Computed values

compound & space group & method & remark & result \\
\hline
tetragonal SrC2 & I4/mmm, #139 & PBEsol & - & volume of the conventional unit cell (6 atoms) 110.5 Å³ \\
CsRbSn4Br10 & I422, #97 & PBEsol & - & unit cell volume 1031 Å³; number of formula units Z 2; volume per atom 32.22 Å³ \\
TaNbN & P21/m, #11 & vdW-DF3-opt1 & - & cell volume 80.54 Å³; number of atoms in the cell 6 \\
spinel ZnGa2O4 & Fd-3m & PBE & - & unit cell volume (Z = 8) 606.3 Å³; volume per atom 10.83 Å³ \\
Ho3InN & Pm-3m, #221 & r²SCAN & - & unit cell volume 108.0 Å³; number of formula units Z 1; volume per atom 21.60 Å³ \\
distorted rutile MoO2 & - & r²SCAN & - & unit cell volume (Z = 4) 130.7 Å³; volume per atom 10.89 Å³ \\
rock-salt ScN & Fm-3m, #225 & PBEsol & - & volume of the conventional unit cell 89.47 Å³; number of formula units Z 4 \\
V3Se2 & I4/mmm, #139 & vdW-DF3-opt1 & - & unit-cell volume (Z = 2) 161.5 Å³ \\
Ga2Al3As4P & R3m, #160 & r²SCAN & - & unit cell volume (hexagonal axes) 670.2 Å³; number of formula units Z 3 \\
half-Heusler TiPtGe & F-43m, #216 & PBEsol & - & unit cell volume 206.9 Å³; number of formula units Z 4; volume per atom 17.24 Å³ \\
SrIr2Ge2 & I4/mmm, #139 & HSE06 & - & volume of the conventional unit cell 188.6 Å³; number of atoms in the cell 10; volume per atom 18.86 Å³ \\
Sr2SeSO2 & Cc, #9 & SevenNet-0 (machine-learned potential) & doubtful: the cells may differ in a second way, such as a distortion that only some of them made, so their differences needn't come from the stated change & volume of the conventional unit cell (48 atoms) 1108 Å³; volume per atom 23.08 Å³ \\
PtAu7 & Fm-3m, #225 & LDA & - & cell volume V (32 atoms) 529.0 Å³ \\
PbCdSTe & R3m, #160 & HSE06 & - & unit cell volume (hexagonal axes, 12 atoms) 401.1 Å³ \\
Al5Sb2As3 & Cm, #8 & PET-MAD-S 1.6 (machine-learned potential) & - & volume of the conventional unit cell 508.2 Å³; number of formula units Z 2 \\
Pb2Zn2SSe3 & R3m, #160 & MACE-MPA-0 (machine-learned potential) & - & cell volume (hexagonal axes) 704.3 Å³; number of atoms in the cell 24 \\